DFT results

N12 gives the (010) Na2CN2 surface (#12) (19.8-Å-thick slab) (remark: doubtful: it includes the strain energy of another functional's geometry) a surface energy of 0.3 J/m². r2SCAN meta-GGA predicts that the (110) GaRbSe2 surface (#140) has a surface energy of 0.2 J/m².